{"formula": "Sr2SiS4", "sg": "Fd-3m, No. 227", "xc": "r2SCAN", "cell volume (Z = 8) [Å³]": 1413}
{"formula": "SnPbI6", "sg": "R3, No. 146", "xc": "r²SCAN+D3(BJ)", "conventional cell volume (hexagonal axes) [Å³]": 1015, "number of atoms in the cell": 24}
{"formula": "BaScBO3F2", "sg": "P-62c", "xc": "PBEsol", "conventional cell volume [Å³]": 203.7, "number of formula units Z": 2}
{"formula": "AlAg", "sg": "P3m1, No. 156", "xc": "PBEsol", "unit cell volume (4 atoms) [Å³]": 65.28}
{"formula": "PS2", "sg": "C2/m, No. 12", "xc": "HSE06+D3(BJ)", "volume of the conventional unit cell [Å³]": 213.2, "number of atoms in the cell": 12}
{"formula": "VMnO4", "sg": "Pc, No. 7", "xc": "r²SCAN+U", "cell volume [Å³]": 121.1, "number of formula units Z": 2}
{"formula": "Sn2Ru3Ta2", "sg": "R3m, No. 160", "xc": "r2SCAN", "unit cell volume (hexagonal axes) [Å³]": 366.2, "number of atoms in the cell": 21}
{"formula": "Co6Tb3Ge2", "sg": "Im-3m, No. 229", "xc": "PBE", "unit-cell volume (Z = 4) [Å³]": 686.8}